Calculated properties

compound  symmetry  case  functional  remark  result
Ca₂HfO₆Ti  No. 14  holes  r²SCAN + SOC  -  Seebeck coefficient S at T = 600 K and doping concentration 1e+18 cm⁻³ 804 μV/K; Seebeck coefficient S at T = 600 K and doping concentration 1e+19 cm⁻³ 606 μV/K; Seebeck coefficient S at T = 600 K and doping concentration 1e+20 cm⁻³ 411 μV/K; Seebeck coefficient S at T = 600 K and doping concentration 1e+21 cm⁻³ 234 μV/K
CsSe₃YZn  No. 63  holes  HSE06 + SOC  -  Seebeck coefficient S at T = 600 K and doping concentration 1e+18 cm⁻³ 587 μV/K; Seebeck coefficient S at T = 600 K and doping concentration 1e+19 cm⁻³ 391 μV/K; Seebeck coefficient S at T = 600 K and doping concentration 1e+20 cm⁻³ 206 μV/K; Seebeck coefficient S at T = 600 K and doping concentration 1e+21 cm⁻³ 66 μV/K
AgCuHgS₄Si  No. 82  holes  r²SCAN + SOC  The undoped crystal's own electrons and holes change the coefficient by 10 μV/K or more up to 10¹⁸ per cm³ at 600 K and up to 10¹⁹ at 900 K, and the second set's often at heavier doping and lower temperature too. Those values, of which some even have their sign reversed, hang on the gap, and on giving electrons and holes the same relaxation time. r2SCAN usually makes a gap too narrow. HSE06 gives these bands a gap of 1.45 eV  Seebeck coefficient S at T = 600 K and doping concentration 1e+18 cm⁻³ 556 μV/K; Seebeck coefficient S at T = 600 K and doping concentration 1e+19 cm⁻³ 569 μV/K; Seebeck coefficient S at T = 600 K and doping concentration 1e+20 cm⁻³ 376 μV/K; Seebeck coefficient S at T = 600 K and doping concentration 1e+21 cm⁻³ 191 μV/K
paracelsian (barium aluminosilicate)  -  electrons  HSE06 + SOC  -  Seebeck coefficient S at T = 600 K and doping concentration 1e+18 cm⁻³ -486 μV/K; Seebeck coefficient S at T = 600 K and doping concentration 1e+19 cm⁻³ -291 μV/K; Seebeck coefficient S at T = 600 K and doping concentration 1e+20 cm⁻³ -118 μV/K
AuNa₂  No. 140  electrons  r²SCAN + SOC  The undoped crystal's own electrons and holes change the coefficient by 10 μV/K or more up to 10²¹ per cm³ at 300 K, up to 10²¹ at 600 K and up to 10²¹ at 900 K, and the second set's often at heavier doping and lower temperature too. Those values hang on the overlap, and on giving electrons and holes the same relaxation time. r2SCAN can close a real gap  Seebeck coefficient S at T = 600 K and doping concentration 1e+18 cm⁻³ -4 μV/K; Seebeck coefficient S at T = 600 K and doping concentration 1e+19 cm⁻³ -4 μV/K; Seebeck coefficient S at T = 600 K and doping concentration 1e+20 cm⁻³ -4 μV/K; Seebeck coefficient S at T = 600 K and doping concentration 1e+21 cm⁻³ -3 μV/K
BaCa₆O₁₇P₄  No. 166  electrons  r²SCAN + SOC  -  Seebeck coefficient S at T = 600 K and doping concentration 1e+18 cm⁻³ -524 μV/K; Seebeck coefficient S at T = 600 K and doping concentration 1e+19 cm⁻³ -328 μV/K; Seebeck coefficient S at T = 600 K and doping concentration 1e+20 cm⁻³ -147 μV/K; Seebeck coefficient S at T = 600 K and doping concentration 1e+21 cm⁻³ -32 μV/K
LaAlWO6  P312  holes  r²SCAN + SOC  -  Seebeck coefficient S at T = 600 K and doping concentration 1e+18 cm⁻³ 820 μV/K; Seebeck coefficient S at T = 600 K and doping concentration 1e+19 cm⁻³ 622 μV/K; Seebeck coefficient S at T = 600 K and doping concentration 1e+20 cm⁻³ 425 μV/K; Seebeck coefficient S at T = 600 K and doping concentration 1e+21 cm⁻³ 235 μV/K
Ba3SeS2  Immm  holes  HSE06 + SOC  -  Seebeck coefficient S at T = 600 K and doping concentration 1e+18 cm⁻³ 709 μV/K; Seebeck coefficient S at T = 600 K and doping concentration 1e+19 cm⁻³ 511 μV/K; Seebeck coefficient S at T = 600 K and doping concentration 1e+20 cm⁻³ 318 μV/K; Seebeck coefficient S at T = 600 K and doping concentration 1e+21 cm⁻³ 146 μV/K
Zr3TiS8  R-3m  holes  HSE06 + SOC  -  Seebeck coefficient S at T = 600 K and doping concentration 1e+18 cm⁻³ 683 μV/K; Seebeck coefficient S at T = 600 K and doping concentration 1e+19 cm⁻³ 485 μV/K; Seebeck coefficient S at T = 600 K and doping concentration 1e+20 cm⁻³ 288 μV/K; Seebeck coefficient S at T = 600 K and doping concentration 1e+21 cm⁻³ 110 μV/K
Ag₂BeGeO₄  No. 82  electrons  HSE06 + SOC  -  Seebeck coefficient S at T = 600 K and doping concentration 1e+18 cm⁻³ -449 μV/K; Seebeck coefficient S at T = 600 K and doping concentration 1e+19 cm⁻³ -255 μV/K; Seebeck coefficient S at T = 600 K and doping concentration 1e+20 cm⁻³ -94 μV/K
Ag₃CrFO₄  No. 215  electrons  r²SCAN + SOC  The undoped crystal's own electrons and holes change the coefficient by 10 μV/K or more up to 10¹⁸ per cm³ at 900 K, and the second set's often at heavier doping and lower temperature too. Those values hang on the gap, and on giving electrons and holes the same relaxation time. r2SCAN usually makes a gap too narrow. HSE06 gives these bands a gap of 2.45 eV  Seebeck coefficient S at T = 600 K and doping concentration 1e+18 cm⁻³ -782 μV/K; Seebeck coefficient S at T = 600 K and doping concentration 1e+19 cm⁻³ -584 μV/K; Seebeck coefficient S at T = 600 K and doping concentration 1e+20 cm⁻³ -386 μV/K; Seebeck coefficient S at T = 600 K and doping concentration 1e+21 cm⁻³ -201 μV/K
SSb  No. 164  electrons  r²SCAN + SOC  The undoped crystal's own electrons and holes change the coefficient by 10 μV/K or more up to 10¹⁹ per cm³ at 300 K, up to 10²⁰ at 600 K and up to 10²⁰ at 900 K, and the second set's often at heavier doping and lower temperature too. Those values hang on the gap, and on giving electrons and holes the same relaxation time. r2SCAN usually makes a gap too narrow. HSE06 gives these bands a gap of 0.05 eV  Seebeck coefficient S at T = 600 K and doping concentration 1e+18 cm⁻³ -30 μV/K; Seebeck coefficient S at T = 600 K and doping concentration 1e+19 cm⁻³ -32 μV/K; Seebeck coefficient S at T = 600 K and doping concentration 1e+20 cm⁻³ -36 μV/K; Seebeck coefficient S at T = 600 K and doping concentration 1e+21 cm⁻³ -69 μV/K
FeSi4P4  P1  electrons  r²SCAN + SOC  The undoped crystal's own electrons and holes change the coefficient by 10 μV/K or more up to 10¹⁸ per cm³ at 900 K, and the second set's often at heavier doping and lower temperature too. Those values hang on the gap, and on giving electrons and holes the same relaxation time. r2SCAN usually makes a gap too narrow. HSE06 gives these bands a gap of 1.76 eV  Seebeck coefficient S at T = 600 K and doping concentration 1e+18 cm⁻³ -645 μV/K; Seebeck coefficient S at T = 600 K and doping concentration 1e+19 cm⁻³ -447 μV/K; Seebeck coefficient S at T = 600 K and doping concentration 1e+20 cm⁻³ -255 μV/K; Seebeck coefficient S at T = 600 K and doping concentration 1e+21 cm⁻³ -100 μV/K
CuGaGeS4  I-4  electrons  r²SCAN + SOC  -  Seebeck coefficient S at T = 600 K and doping concentration 1e+18 cm⁻³ -579 μV/K; Seebeck coefficient S at T = 600 K and doping concentration 1e+19 cm⁻³ -383 μV/K; Seebeck coefficient S at T = 600 K and doping concentration 1e+20 cm⁻³ -201 μV/K; Seebeck coefficient S at T = 600 K and doping concentration 1e+21 cm⁻³ -87 μV/K
BaMgSb₂Sr  No. 36  holes  r²SCAN + SOC  The undoped crystal's own electrons and holes change the coefficient by 10 μV/K or more up to 10¹⁸ per cm³ at 900 K, and the second set's often at heavier doping and lower temperature too. Those values hang on the gap, and on giving electrons and holes the same relaxation time. r2SCAN usually makes a gap too narrow. HSE06 gives these bands a gap of 0.86 eV  Seebeck coefficient S at T = 600 K and doping concentration 1e+18 cm⁻³ 508 μV/K; Seebeck coefficient S at T = 600 K and doping concentration 1e+19 cm⁻³ 316 μV/K; Seebeck coefficient S at T = 600 K and doping concentration 1e+20 cm⁻³ 158 μV/K; Seebeck coefficient S at T = 600 K and doping concentration 1e+21 cm⁻³ 49 μV/K
ZnTa2O6  C2/m  holes  r²SCAN + SOC  -  Seebeck coefficient S at T = 600 K and doping concentration 1e+18 cm⁻³ 765 μV/K; Seebeck coefficient S at T = 600 K and doping concentration 1e+19 cm⁻³ 566 μV/K; Seebeck coefficient S at T = 600 K and doping concentration 1e+20 cm⁻³ 369 μV/K; Seebeck coefficient S at T = 600 K and doping concentration 1e+21 cm⁻³ 175 μV/K
CCl₄CuGaO  No. 2  holes  r²SCAN + SOC  The holes are so heavy that they may hop rather than move in bands, which the calculation assumes  Seebeck coefficient S at T = 600 K and doping concentration 1e+18 cm⁻³ 806 μV/K; Seebeck coefficient S at T = 600 K and doping concentration 1e+19 cm⁻³ 608 μV/K; Seebeck coefficient S at T = 600 K and doping concentration 1e+20 cm⁻³ 409 μV/K; Seebeck coefficient S at T = 600 K and doping concentration 1e+21 cm⁻³ 209 μV/K
LuAsSe  Pnma  electrons  r²SCAN + SOC  The undoped crystal's own electrons and holes change the coefficient by 10 μV/K or more up to 10¹⁹ per cm³ at 300 K, up to 10²⁰ at 600 K and up to 10²⁰ at 900 K, and the second set's often at heavier doping and lower temperature too. Those values hang on the gap, and on giving electrons and holes the same relaxation time. r2SCAN usually makes a gap too narrow  Seebeck coefficient S at T = 600 K and doping concentration 1e+18 cm⁻³ -82 μV/K; Seebeck coefficient S at T = 600 K and doping concentration 1e+19 cm⁻³ -109 μV/K; Seebeck coefficient S at T = 600 K and doping concentration 1e+20 cm⁻³ -164 μV/K; Seebeck coefficient S at T = 600 K and doping concentration 1e+21 cm⁻³ -53 μV/K
F₅YZn  No. 15  electrons  HSE06 + SOC  -  Seebeck coefficient S at T = 600 K and doping concentration 1e+18 cm⁻³ -512 μV/K; Seebeck coefficient S at T = 600 K and doping concentration 1e+19 cm⁻³ -316 μV/K; Seebeck coefficient S at T = 600 K and doping concentration 1e+20 cm⁻³ -137 μV/K
Mg2ZnCrN4  I-42m  electrons  HSE06 + SOC  -  Seebeck coefficient S at T = 600 K and doping concentration 1e+18 cm⁻³ -601 μV/K; Seebeck coefficient S at T = 600 K and doping concentration 1e+19 cm⁻³ -404 μV/K; Seebeck coefficient S at T = 600 K and doping concentration 1e+20 cm⁻³ -216 μV/K; Seebeck coefficient S at T = 600 K and doping concentration 1e+21 cm⁻³ -77 μV/K
SrLa2Ta2N6  I4/mmm  holes  HSE06 + SOC  -  Seebeck coefficient S at T = 600 K and doping concentration 1e+18 cm⁻³ 597 μV/K; Seebeck coefficient S at T = 600 K and doping concentration 1e+19 cm⁻³ 403 μV/K; Seebeck coefficient S at T = 600 K and doping concentration 1e+20 cm⁻³ 212 μV/K; Seebeck coefficient S at T = 600 K and doping concentration 1e+21 cm⁻³ 68 μV/K
As₃Ga₂In  No. 9  electrons  r²SCAN + SOC  The undoped crystal's own electrons and holes change the coefficient by 10 μV/K or more up to 10¹⁸ per cm³ at 900 K, and the second set's often at heavier doping and lower temperature too. Those values hang on the gap, and on giving electrons and holes the same relaxation time. r2SCAN usually makes a gap too narrow. HSE06 gives these bands a gap of 0.91 eV  Seebeck coefficient S at T = 600 K and doping concentration 1e+18 cm⁻³ -197 μV/K; Seebeck coefficient S at T = 600 K and doping concentration 1e+19 cm⁻³ -75 μV/K
Sc2TeO6  P321  holes  HSE06 + SOC  The holes are so heavy that they may hop rather than move in bands, which the calculation assumes  Seebeck coefficient S at T = 600 K and doping concentration 1e+18 cm⁻³ 831 μV/K; Seebeck coefficient S at T = 600 K and doping concentration 1e+19 cm⁻³ 633 μV/K; Seebeck coefficient S at T = 600 K and doping concentration 1e+20 cm⁻³ 435 μV/K; Seebeck coefficient S at T = 600 K and doping concentration 1e+21 cm⁻³ 239 μV/K
copper(I) phosphate  No. 164  holes  r²SCAN + SOC  The undoped crystal's own electrons and holes change the coefficient by 10 μV/K or more up to 10¹⁹ per cm³ at 600 K and up to 10²⁰ at 900 K, and the second set's often at heavier doping and lower temperature too. Those values, of which some even have their sign reversed, hang on the gap, and on giving electrons and holes the same relaxation time. r2SCAN usually makes a gap too narrow. HSE06 gives these bands a gap of 1.96 eV  Seebeck coefficient S at T = 600 K and doping concentration 1e+18 cm⁻³ -56 μV/K; Seebeck coefficient S at T = 600 K and doping concentration 1e+19 cm⁻³ 620 μV/K; Seebeck coefficient S at T = 600 K and doping concentration 1e+20 cm⁻³ 452 μV/K; Seebeck coefficient S at T = 600 K and doping concentration 1e+21 cm⁻³ 254 μV/K
silver hexafluorotantalate  No. 163  holes  HSE06 + SOC  The holes are so heavy that they may hop rather than move in bands, which the calculation assumes  Seebeck coefficient S at T = 600 K and doping concentration 1e+18 cm⁻³ 852 μV/K; Seebeck coefficient S at T = 600 K and doping concentration 1e+19 cm⁻³ 654 μV/K; Seebeck coefficient S at T = 600 K and doping concentration 1e+20 cm⁻³ 455 μV/K; Seebeck coefficient S at T = 600 K and doping concentration 1e+21 cm⁻³ 256 μV/K